Computed values

Within DFT (r2SCAN), Hf3Co8Cu (R3m) is found to have a G of 45 GPa.

Within r²SCAN+rVV10, chromium dioxide (Pmmn) is found to have a G of 61 GPa and an E-modulus of 148 GPa.

Within DFT (r2SCAN), Ta2As (Pnnm) is found to have a G of 99.9 GPa, an E-modulus of 259 GPa, a Poisson ratio (ν) of 0.29, a crystal density of 14.2 g/cm^3, a K of 209 GPa and an A^U of 0.23.

C20H6F10N2 (P-1) was studied in r²SCAN+rVV10, where its G equals 6.6 GPa, its E-modulus equals 17.5 GPa, its Poisson ratio (ν) equals 0.32, its crystal density equals 1.94 g/cm^3, its K equals 14.2 GPa and its A^U equals 9.7.

Zr3GeN (Cmcm) was studied in DFT (r2SCAN), where its G equals 97 GPa and its E-modulus equals 243 GPa.

Within DFT (r2SCAN), full-Heusler Fe2TiSb is found to have a G of 93 GPa and an E-modulus of 231 GPa.

SrMg2Sn4 (C2/c) was studied in DFT (r2SCAN), where its G equals 11.5 GPa, its E-modulus equals 31.6 GPa, its Poisson ratio (ν) equals 0.37, its crystal density equals 5.28 g/cm^3 and its K equals 41.7 GPa.

Within DFT (r2SCAN), Sc2RuIr3Si4 (P-4m2) is found to have a G of 41.4 GPa, an E-modulus of 116 GPa, a Poisson ratio (ν) of 0.40, a crystal density of 9.24 g/cm^3, a K of 196 GPa and an A^U of 0.58.

Within DFT (r2SCAN), AgCd (Pm-3m) is found to have a G of 20 GPa and an E-modulus of 55 GPa.

Within r²SCAN+rVV10, Ti3Ag2ZnGa6 (P4/mmm) is found to have a G of 65 GPa and an E-modulus of 165 GPa.

Within r²SCAN+rVV10, LiPtBi (P63/mmc) is found to have a G of 13 GPa and an E-modulus of 36 GPa.

SmFe4P12 (Im-3) was studied in DFT (r2SCAN), where its G equals 129 GPa, its E-modulus equals 307 GPa, its Poisson ratio (ν) equals 0.19, its crystal density equals 5.27 g/cm^3, its K equals 166 GPa and its A^U equals 0.01.